{"compound": "GdPtGe2", "space_group": "Immm", "method": "r2SCAN", "volume of the conventional unit cell (Z = 8) [Å³]": 625.6}
{"compound": "Ti2N2IBr", "space_group": "Pmm2", "method": "rev-vdW-DF2", "unit cell volume [Å³]": 117.4, "number of atoms in the cell": 6}
{"compound": "titanium aluminum gallium oxide Ti2AlGaO6", "space_group": "R3, rhombohedral", "method": "PET-OMat-S (machine-learned potential)", "unit cell volume (hexagonal axes) [Å³]": 306.3, "number of formula units Z": 3, "volume per atom [Å³]": 10.21}
{"compound": "lithium mercury bromide Li2HgBr4", "space_group": "I-4, tetragonal", "method": "PBEsol0", "unit cell volume [Å³]": 395.4, "number of atoms in the cell": 14}
{"compound": "MgCd4S3Te2", "space_group": "I-4m2, tetragonal", "method": "r2SCAN", "unit cell volume [Å³]": 574.3, "number of formula units Z": 2}
{"compound": "CaBiO2Cl", "space_group": "I4mm, tetragonal", "method": "r2SCAN", "volume of the conventional unit cell [Å³]": 186.8, "number of atoms in the cell": 10}
{"compound": "cubic Li3Bi", "method": "PBEsol", "unit cell volume (16 atoms) [Å³]": 293.4}
{"compound": "Ag2ZnSiS2TeSe", "space_group": "Cm", "method": "LDA", "unit cell volume (16 atoms) [Å³]": 358.1}